First-principles data

Sn4S5 (I4/m) by GGA-PBEsol → bulk modulus 53 GPa
Ba2Lu2O5 (P4/mmm) by r²SCAN → bulk modulus 105 GPa
Nb15Cu2Ba10Rb3O50 (Pm) by r²SCAN → bulk modulus 83 GPa
NbOsSb (F-43m) by HSE12 → bulk modulus 215 GPa